Hf2N2S (space group Immm) by r2SCAN+rVV10 → cell volume V (10 atoms) 164.4 Å³